Simulation summary

Zr<sub>2</sub>CaTeO<sub>8</sub> [Cmmm, orthorhombic] by r²SCAN + SOC -> r2SCAN gap with the coupling 2.85 eV
double perovskite calcium magnesium tungstate, W<sub>Mg</sub> by HSE06 -> transition level above valence band (+1/0) 4.48 eV, transition level below conduction band (+1/0) 0.37 eV, transition level above valence band (0/-1) 4.62 eV, transition level below conduction band (0/-1) 0.23 eV
ZrS3 on WS2 by HSE06 with r²SCAN's spin-orbit shift -> calculated lower sheet's gap 2.044 eV, calculated upper sheet's gap 2.013 eV
AgAlS<sub>2</sub> (silver aluminum sulfide) [P3m1, trigonal] by r²SCAN + SOC -> valence spin splitting 17 meV, conduction spin splitting 0.00 meV
Cu<sub>2</sub>Sr<sub>4</sub>O<sub>7</sub> [P2<sub>1</sub>/c, monoclinic], electrons by HSE06 + SOC -> Seebeck coefficient at 300 K (doping 1e+18 per cm³) -672 μV/K, Seebeck coefficient at 300 K (doping 1e+19 per cm³) -474 μV/K, Seebeck coefficient at 300 K (doping 1e+20 per cm³) -276 μV/K, Seebeck coefficient at 300 K (doping 1e+21 per cm³) -90 μV/K
Ba<sub>2</sub>SiOSe<sub>3</sub> [P2<sub>1</sub>/m, monoclinic] by SevenNet-l3i5+D3(BJ) (machine-learned potential) (remark: without LO-TO splitting) -> top optical phonon 929 cm-1
Pd<sub>2</sub>CaSr [Amm2, orthorhombic] by r2SCAN -> shear modulus 21.3 GPa, Young's modulus 55.4 GPa, Poisson ratio 0.30, density 5.61 g/cm³, hydrostatic bulk modulus 46.4 GPa, universal anisotropy index 0.34
double perovskite DyBa<sub>2</sub>SbO<sub>6</sub> by HSE06 -> electronic permittivity 3.82, refractive index 1.95, birefringence 0.000, reflectance below the gap 0.104, electronic polarisability 17.4 Å³ per formula unit
LuV2O6 [P-1], (100) surface, ending in O over O and V, from the bulk band edges by r²SCAN+U -> surface ionization energy 6.7 eV
NbCu<sub>3</sub>O<sub>4</sub> [I-42m, tetragonal] by r2SCAN -> quadrupole coupling size (O) 0.719 MHz, highest NQR line (O) 0.216 MHz
Ta<sub>3</sub>Y<sub>2</sub>Ge<sub>4</sub> [P2<sub>1</sub>/c, monoclinic] by r2SCAN -> resistivity times mean free path along worst axis 30.6 ×10⁻¹⁶ Ω m²
VNpTlCl<sub>6</sub> [P-31c, trigonal] by r²SCAN+U+rVV10 -> energy above hull 83 meV/atom, density 4.33 g/cm³, formation energy with spin-orbit coupling -1.768 eV/atom
Zn<sub>35.8</sub>Ga<sub>11.3</sub>O<sub>52.8</sub> glass by r²SCAN+rVV10 (remark: a learned potential made the glass) -> density 5.374 g/cm³, Young's modulus 91.549 GPa, mean coordination of the cations 4.180, mean bond length 1.955 Å, formation energy -1.666 eV/atom
SnVHf [P4/nmm, tetragonal] by r2SCAN -> states at Fermi level with spin-orbit coupling 0.47 per eV per atom
RbBaCrS4 [P21/m] by r²SCAN+rVV10 -> nearest neighbours (Cr–S) 2.10 Å, nearest neighbours (Ba–S) 3.13 Å, nearest neighbours (Rb–S) 3.38 Å
zincblende SiSn, +1.5% biaxial strain in the (111) plane, other dimensions held by rMS-RPBEl -> hole mass (harmonic mean over directions) 0.088 m_e, energy relative to the unstrained cell 5.581 meV/atom, mean in-plane stress, positive in tension 2.148 GPa
CdPt<sub>3</sub>Sr<sub>2</sub>Sb<sub>4</sub> [P-4m2, tetragonal] by PBEsol -> lowest optical phonon at the zone centre (negative if imaginary) -35.95 cm⁻¹
InPd<sub>2</sub>Zr [P4/mmm, tetragonal] by HSE06 -> bulk modulus 120 GPa
Sr<sub>6</sub>N<sub>2</sub>Te<sub>3</sub> [R-3c, rhombohedral] by r²SCAN+rVV10 -> nearest neighbours (Sr–N) 2.54 Å, nearest neighbours (Sr–Te) 3.42 Å
Ga<sub>2</sub>Ni<sub>4</sub>Sc [Fmmm, orthorhombic] by r2SCAN -> energy of formation -0.4 eV/atom
P-4m2 Ga2AsP(112) [zincblende (110)] on P-4m2 AlGaAs2(100) [zincblende (110)], fit 4 by r²SCAN+rVV10 with dielectric-dependent hybrid r²SCAN band edges (remark: not checked against measurements) -> valence offset (film less substrate) 0.10 eV, conduction offset (film less substrate) 0.09 eV
GaRuSr<sub>2</sub> [R3m, rhombohedral] by SevenNet-l3i5 (machine-learned potential) -> shear modulus (Hill average) 6.46 GPa, Young's modulus (Hill average) 17.91 GPa, elastic constant C11 71.84 GPa, elastic constant C12 62.84 GPa, elastic constant C13 8.82 GPa, elastic constant C33 17.23 GPa
CoNiAl2 [Pmma], +2% biaxial strain in the (010) plane by EAM (force field) -> energy relative to the unstrained cell 7.697 meV/atom, mean in-plane stress, positive in tension 5.569 GPa
GaZn<sub>2</sub>AuLa [Imm2, orthorhombic] by r2SCAN -> energy of formation -0.6 eV/atom